Calculated properties

According to r2SCAN meta-GGA, BiGaO3 [R3c] has a r2SCAN electronic dielectric constant of 5.52. According to r2SCAN meta-GGA, Cu6TaVS8 [F-43m] has a r2SCAN electronic dielectric constant of 6.29. At the r2SCAN meta-GGA level, AgGaSiTe4 [No. 82] shows a r2SCAN electronic dielectric constant of 8.94. At the r2SCAN meta-GGA level, LiPO3 [No. 122] shows a r2SCAN electronic dielectric constant of 2.36. At the r2SCAN meta-GGA level, strontiohurlbutite (SrBe2(PO4)2) shows a r2SCAN electronic dielectric constant of 2.56. At the r2SCAN meta-GGA level, Sr3Sc2O5I2 [No. 139] shows a r2SCAN electronic dielectric constant of 3.99. According to r2SCAN meta-GGA, CaMgGe2O6 [No. 146] has a r2SCAN electronic dielectric constant of 3.51. According to r2SCAN meta-GGA, RbW2SbO8 [No. 9] has a r2SCAN electronic dielectric constant of 4.74.